Within r2SCAN, K₂Ga₂Sn [I4/mmm, No. 139] is found to have an interband ε2 at 3 eV of 14 and an interband ε2 at 5 eV of 4.5.
Ta₃Ni₂Pt₃ [Immm, No. 71] was studied in r2SCAN, where its interband ε2 at 3 eV equals 17 and its interband ε2 at 5 eV equals 11.
Within r2SCAN, Sr₃Re₂O₉ [R3̄m, No. 166] is found to have an interband ε2 at 0.5 eV of 12, an interband ε2 at 0.75 eV of 7.5, an interband ε2 at 1 eV of 7.9, an interband ε2 at 1.25 eV of 9.7, an interband ε2 at 1.5 eV of 1.1 and an interband ε2 at 2 eV of 0.00.
Within r2SCAN, SrYRh2In4 [Amm2] is found to have an interband ε2 at 3 eV of 13 and an interband ε2 at 5 eV of 6.5.